Calculated properties

With r2SCAN meta-GGA, we obtain for hexagonal Re₂Hf (P6₃/mmc, #194) a plasmonic quality factor −ε_1/ε_2 at 800 nm of 0.00, a reflectance at 800 nm of 60 % and a daylight transmittance at a film thickness of 10 nm of 14 %.